Simulation summary

## KLaHfTiO6 in Pmm2
MACE-MPA-0 (machine-learned potential) results
unit cell volume (Z = 2): 266.5 Å³